Calculated properties

formula & symmetry & system & functional & electron work function [eV] \\
\hline
(010)-oriented Sc$_3$As$_2$S surface & #71 & - & DFT (r2SCAN) & 3.36 \\
Ni3GeTe2 & - & sheet, two layers, parallel, Te over Ge & r²SCAN+rVV10 & 4.41 \\